Simulation summary

monoclinic NbSi₃C₄ (Cm, monoclinic) by HSE06 -> formation energy 0.0 eV per atom
tetragonal SnPd₅P (P4/mmm, tetragonal) by r²SCAN -> formation energy -0.5 eV per atom
trigonal GaRh₃Mg₂ (P3̄m1, trigonal) by r²SCAN -> formation energy -0.7 eV per atom
tetragonal Mg₃CaSiN₄ (I4₁/a, tetragonal) by r²SCAN -> formation energy -1.2 eV per atom
orthorhombic CuCsO (Cmcm, orthorhombic) by r2SCAN+U -> formation energy -1.1 eV per atom
triclinic Mn₆Sr₁₂O₂₃ (P1̄, triclinic) by r2SCAN+U+rVV10 -> formation energy -2.8 eV per atom
tetragonal VRhO₄ (I4₁md, tetragonal) by r²SCAN -> formation energy -1.8 eV per atom
rhombohedral IrMn₃Hf₂ (R3̄m, rhombohedral) by AM05 (remark: not the ground state; doubtful: it includes the strain energy of another functional's geometry) -> formation energy -0.4 eV per atom
monoclinic NbTaAs₂P₂ (Pm, monoclinic) by mBEEF (remark: doubtful: it includes the strain energy of another functional's geometry) -> formation energy -0.6 eV per atom
monoclinic Al₂ZnSe₂S₂ (C2, monoclinic) by r2SCAN+rVV10 -> formation energy -1.1 eV per atom
orthorhombic Cu₂GeSe₂S (Imm2, orthorhombic) by r²SCAN -> formation energy -0.3 eV per atom
monoclinic IrRu₂CoSc₂ (C2/m, monoclinic) by HSE06 -> formation energy -0.6 eV per atom
rhombohedral PtNiF₆ (R3̄, rhombohedral) by GGA-PBEsol -> formation energy -1.5 eV per atom
orthorhombic Nb₃ZrCN₃ (Amm2, orthorhombic) by PET-OMAD-S (machine-learned potential) -> formation energy -1.3 eV per atom
hexagonal ZnFrI₃ (P6₃/mmc, hexagonal) by r²SCAN -> formation energy -1.2 eV per atom
tetragonal Pt₅Ru₄V₄ (I4/m, tetragonal) by r²SCAN -> formation energy -0.3 eV per atom
hexagonal RuCa₃N₃ (P6₃/m, hexagonal) by r²SCAN -> formation energy -0.8 eV per atom
tetragonal MnCaAsH (P4/nmm, tetragonal) by LDA (remark: doubtful: it includes the strain energy of another functional's geometry) -> formation energy -0.7 eV per atom
Ba3Bi2O8 (C2/c), no spin by r²SCAN -> formation energy -1.9 eV per atom
Ac3O4At (P4/mmm) by r²SCAN -> formation energy -3.4 eV per atom
trigonal Sn₂NiAuPd (P3m1, trigonal) by RPA@r2SCAN -> formation energy -0.3 eV per atom
tetragonal Ga₄InCuSe₈ (P4̄2m, tetragonal) by r2SCAN+rVV10 -> formation energy -0.6 eV per atom
trigonal HfTlNaF₆ (P3̄1c, trigonal) by r²SCAN -> formation energy -3.4 eV per atom
tetragonal RhMo (P4/mmm, tetragonal) by GGA-PBEsol -> formation energy -0.2 eV per atom